Computed values

When pretulite (ScPO4) is calculated with r²SCAN, the hole Frohlich coupling is 4.37, the hole polaron binding is 383 meV and the mean longitudinal polar phonon is 81 meV.
We ran r²SCAN+rVV10 and r²SCAN on PrKGeSe4 (P21) and found that its hole Frohlich coupling is 2.24, its hole polaron binding is 48 meV, its hole polaron mass is 1.4 m_e and its mean longitudinal polar phonon is 20 meV.
When MoWTe3Se (P3m1) is calculated with r²SCAN+rVV10 and r²SCAN, the hole Frohlich coupling is 0.069, the hole polaron binding is 2.1 meV and the mean longitudinal polar phonon is 30 meV.
We ran r²SCAN on FeSeS (Pmn21) and found that its hole Frohlich coupling is 0.195, its hole polaron binding is 8.9 meV, its hole polaron mass is 0.87 m_e and its mean longitudinal polar phonon is 45 meV.
We ran r²SCAN on IrLaO3 (Pnma) and found that its hole Frohlich coupling is 1.58, its hole polaron binding is 64 meV, its hole polaron mass is 1.9 m_e and its mean longitudinal polar phonon is 39 meV.
We ran r²SCAN on ZrLaF7 (P21) and found that its hole Frohlich coupling is 24.9 and its mean longitudinal polar phonon is 51 meV.
When α-TiNBr (Pmmn) is calculated with r²SCAN+rVV10 and r²SCAN, the hole Frohlich coupling is 1.08, the hole polaron binding is 66 meV and the hole polaron mass is 0.57 m_e.
We ran r²SCAN+rVV10 and r²SCAN on ZnC4N2H4I2 (P21/m) and found that its hole Frohlich coupling is 4.43, its hole polaron binding is 81 meV and its mean longitudinal polar phonon is 17 meV.
We ran r²SCAN on Ta6CaCs2Cl18 (R-3) and found that its hole Frohlich coupling is 5.19, its hole polaron binding is 125 meV and its mean longitudinal polar phonon is 22 meV.
We ran r²SCAN on CdCu2SiTe2S2 (Fmm2) and found that its hole Frohlich coupling is 0.660, its hole polaron binding is 16 meV, its hole polaron mass is 0.65 m_e and its mean longitudinal polar phonon is 24 meV.
When Zn2TeO3F2 (Pnma) is calculated with r²SCAN, the hole Frohlich coupling is 8.49 and the mean longitudinal polar phonon is 51 meV.
When M-fergusonite NbTbO4 is calculated with r²SCAN, the hole Frohlich coupling is 3.79, the hole polaron binding is 266 meV, the hole polaron mass is 6.6 m_e and the mean longitudinal polar phonon is 66 meV.
When WMo2S6 (P-6m2) is calculated with r²SCAN+rVV10 and r²SCAN, the hole Frohlich coupling is 0.009, the hole polaron binding is 0.41 meV, the hole polaron mass is 0.87 m_e and the mean longitudinal polar phonon is 48 meV.
We ran r²SCAN+rVV10 and r²SCAN on C10H26O6P2Sn (P-1) and found that its hole Frohlich coupling is 5.28, its hole polaron binding is 232 meV and its mean longitudinal polar phonon is 40 meV.
When HfSc2CaS6 (R3) is calculated with r²SCAN, the hole Frohlich coupling is 1.39, the hole polaron binding is 62 meV and the mean longitudinal polar phonon is 44 meV.
We ran r²SCAN+rVV10 and r²SCAN on SnY2S4 (C2/m) and found that its hole Frohlich coupling is 2.10, its hole polaron binding is 61 meV, its hole polaron mass is 0.96 m_e and its mean longitudinal polar phonon is 29 meV.
We ran r²SCAN on M-fergusonite NbSmO4 and found that its hole Frohlich coupling is 3.85, its hole polaron binding is 260 meV, its hole polaron mass is 6.5 m_e and its mean longitudinal polar phonon is 64 meV.